Simulation summary

According to TM, Pt3O8 in R-3 has a volume of the unit cell (hexagonal axes, 33 atoms) of 349.1 Å³ and a volume per atom of 10.58 Å³. According to GGA-PBEsol, TiSiO4 in I-4 has a volume of the unit cell (12 atoms) of 247.2 Å³. At the PET-MAD-S 1.6 (machine-learned potential) level, orthorhombic Bi2NbTa in No. 25 shows a volume of the unit cell (8 atoms) of 183.2 Å³ and a volume per atom of 22.90 Å³. According to r2SCAN meta-GGA, rhombohedral KInC2O6 in No. 148 has a volume of the unit cell (hexagonal axes, Z = 3) of 396.0 Å³. At the r2SCAN meta-GGA level, tetragonal Pd6AlHf in No. 123 shows a volume of the unit cell of 242.7 Å³, a number of formula units Z of 2 and a volume per atom of 15.17 Å³. According to r2SCAN meta-GGA, tetragonal RhSbO4 in No. 109 has a volume of the unit cell of 268.1 Å³ and a number of atoms in the cell of 24. According to r2SCAN meta-GGA, Ba3Gd4O9 in R3 has a volume of the unit cell (hexagonal axes) of 849.1 Å³, a number of atoms in the cell of 48 and a volume per atom of 17.69 Å³. At the r2SCAN meta-GGA level, tetragonal Sc2TeN in No. 123 shows a volume of the unit cell (Z = 1) of 76.39 Å³. According to r2SCAN meta-GGA, orthorhombic SnMnMgSe4 in No. 74 has a volume of the unit cell (Z = 4) of 689.9 Å³. According to HSE06 hybrid DFT, rhombohedral Hg2Cd3STe4 in No. 160 has a volume of the unit cell (hexagonal axes) of 998.8 Å³ and a number of atoms in the cell of 30. According to PET-OMAD-S (machine-learned potential), monoclinic GeSi2N4 in No. 6 has a volume of the unit cell of 155.3 Å³, a number of atoms in the cell of 14 and a volume per atom of 11.10 Å³. At the r2SCAN meta-GGA level, rhombohedral Mg3Li2Si2 in No. 160 shows a volume of the unit cell (hexagonal axes, 21 atoms) of 383.9 Å³.